Calculated properties

monoclinic YMgIn$_{3}$SnN$_{6}$ (space group P2$_{1}$, #4) / DFT (r2SCAN) / volume per atom: 15.4 Å³ per atom
orthorhombic TiRh$_{8}$Sn$_{2}$ (space group Immm, #71) / DFT (r2SCAN) / volume-normalised absorption cross-section of a small spherical particle in water over 400–700 nm: 9.5 μm²/μm³ / volume-normalised absorption cross-section of a small spherical particle in water over 700–1350 nm: 2.7 μm²/μm³
tetragonal WSe$_{4}$ (space group P4/mcc, #124) / DFT (PBEsol) / lowest optical-branch frequency at the BZ center (negative for an imaginary mode): -167.0 cm⁻¹
Ba2Rh2Ir3B4 (space group Fmmm) / DFT (r2SCAN) / electric field gradient (EFG) V$_{zz}$ at boron nuclei: 0.85 ×10²¹ V/m² / electric field gradient asymmetry η at the boron nucleus: 0.76 / unsigned quadrupole coupling constant (QCC) of B: 0.833 MHz / highest NQR transition frequency for B: 0.455 MHz
Ti7Mn8Ga (space group R3m) / DFT (r2SCAN) / E$_{form}$: -0.15 eV per atom
orthorhombic LiNiN (space group Pmc2$_{1}$, #26) / DFT (r2SCAN) / average Bader charge of Li: 0.88 e / average Bader charge of Ni: 0.50 e / average Bader charge of N: -1.38 e
orthorhombic scandium monosilicide (010)/cubic cesium hexachloroplatinate (111) / r2SCAN+rVV10 (remark: this method failed a lab check: work of separation) / work of interfacial separation: 1.32 J/m2
orthorhombic NaCo2InF8 (space group Cmmm) / r2SCAN+U / E$_{form}$: -2.62 eV per atom
TiVBr6 (space group P-31m) / r2SCAN+D3(BJ) / magnetic moment: 0.00 μB per atom
silica(001) (I$\bar{4}$2d)/fcc copper(100) / r2SCAN+rVV10 (remark: an idealized interface; this method failed its lab check) / inverse interfacial capacitance density in the static limit: -3.8 m²/F / additional equivalent oxide thickness (EOT) including ionic relaxation: -1.3 Å
BeAl2SiN4 (space group I-42m), at 600 K / DFT (r2SCAN) / median mean free path of heat carriers: 42 nm / median group velocity v$_{g}$ of the heat carriers: 5.9 km/s / median τ$_{ph}$ (heat carriers): 6.4 ps
monoclinic Sc$_{2}$Pd$_{2}$Si (space group C2/c, #15) / DFT (r2SCAN) / rigidity modulus: 44.6 GPa / elastic modulus: 120 GPa / Poisson's ratio: 0.34 / theoretical density: 6.35 g/cc / bulk modulus −V(∂P/∂V): 127 GPa / universal elastic anisotropy index: 0.96
orthorhombic FeCoP (space group Pnma, #62) / DFT (r2SCAN) / axial strain ε$_{a}$ (%) at a volume strain of 1%: 0.59 / percentage b-axis strain at 1% volumetric strain: 0.27 / relative change in cell parameter c (%) for a relative volume change of 1%: 0.14
orthorhombic strontium stannate (space group Pnma, #62), interstitial strontium (Sr$_{i}$) / hybrid DFT (HSE06) (remark: further charges may be stable) / (2+/+) double donor level above the valence band: 3.46 eV / (2+/+) double donor level below the conduction band: 0.08 eV / (+/0) donor level above the valence band: 3.51 eV / (+/0) donor level below the conduction band: 0.02 eV
tin(100) deposited on tantalum hemicarbide (01$\bar{1}$1) (anti-CdI2 structure) / r2SCAN+rVV10 / work of separation (WoS): 2.33 J/m2 / work of adhesion (limited to the metal's work of cohesion): 1.19 J/m2 / θ$_{c}$: 0 ° / interface distance d$_{int}$: 2.46 Å
monoclinic MgVI$_{4}$ (space group P2/m, #10) / rev-vdW-DF2 / theoretical bandgap: 1.03 eV
monoclinic TlV$_{5}$S$_{8}$ (space group Cm, #8) / DFT (r2SCAN) / total spin magnetization with SOC: 2.00 μB per formula unit
rhombohedral HfAl$_{3}$C$_{3}$Si (space group R3m, #160) / hybrid DFT (HSE06) / E$_{form}$: -0.05 eV per atom
MgZnTe2 (space group I-42d), Zn vacancy, in the growth that favours it most / r2SCAN+rVV10 with HSE06 band edges (remark: further charges may be stable) / formation energy (E$_{F}$ = E$_{g}$/2): 0.85 eV
Na3Th2PuN6 (space group C2/m) / DFT (r2SCAN) / electron effective mass: 2.50 m0
trigonal ordered CsYTe$_{1.5}$Se$_{0.5}$ (space group P3m1, #156) / r2SCAN+rVV10 / electron effective mass: 0.50 m0
amorphous Ni68Si27W5 / DFT (r2SCAN) (remark: a learned potential made the glass; some cells are partly ordered; not converged) / Seebeck coefficient (300 K): 4.7 uV/K
monoclinic ordered Zn$_{0.2}$Cd$_{0.2}$Hg$_{0.6}$S$_{0.4}$Te$_{0.6}$ (space group Pm, #6) / SG4 / E$_{form}$: -0.23 eV per atom
cubic K$_{4}$AuCl$_{3}$ (space group Pm$\bar{3}$m, #221) / DFT (PBEsol) / orientationally averaged electronic relative permittivity ε$_{r}$,∞: 2.750 / mean long-wavelength refractive index: 1.658 / signed birefringence (n$_{ε}$ − n$_{ω}$): 0.000
Y3RuIn (space group Fmmm) / DFT (r2SCAN) / unscreened Drude plasma frequency ħω_p: 2.54 eV / minimum unscreened ħω_p over polarizations: 2.41 eV / energy of the lowest-lying plasmon: 12.33 eV / plasmonic FOM (−Re ε/Im ε) at 633 nm: 0.05 / solar absorptance of an opaque sample: 43 % / T$_{lum}$ (film thickness 10 nm): 26 %
Hf2ZrSe4Te2 (space group C2/m) / DFT (LDA) / electronic density of states near the Fermi level (within about 0.2 eV): 0.164 states/eV per atom
tetragonal Sr4FeSnO8 (space group P4/mmm) / r2SCAN+U / volume-normalised absorption cross-section of a small spherical particle in water over 400–700 nm: 5.6 μm²/μm³ / volume-normalised absorption cross-section of a small spherical particle in water over 700–1350 nm: 2.9 μm²/μm³
cubic TiTa$_{2}$Mo (space group F$\bar{4}$3m, #216) / EAM (force field) (remark: without LO-TO splitting) / ω$_{max}$(Γ): 238 cm⁻¹
D024 ZrPt$_{3}$, conduction electrons / HSE06+SOC / thermoelectric power at 300 K and a carrier density of 1e+18 cm⁻³: -2 uV/K / thermoelectric power at 300 K and a carrier density of 1e+19 cm⁻³: -2 uV/K / thermoelectric power at 300 K and a carrier density of 1e+20 cm⁻³: -3 uV/K / thermoelectric power at 300 K and a carrier density of 1e+21 cm⁻³: -1 uV/K
monoclinic barium zirconium sulfide (BaZrS$_{3}$) (space group Cc, #9) / r2SCAN+rVV10 (remark: has imaginary modes) / largest imaginary phonon frequency: -30 cm⁻¹ / maximum phonon frequency: 372 cm⁻¹
Mg4Zn4S7Se (space group Pm), neutral S vacancy (site 6 of 7), 32-atom cell, from the pure elements / DFT (r2SCAN) / ΔE$_{f}$: 4.42 eV
triclinic TlHg$_{2}$MnCl$_{8}$ (space group P$\bar{1}$, #2) / r2SCAN+U+rVV10 / magnetic moment: 0.00 μB per atom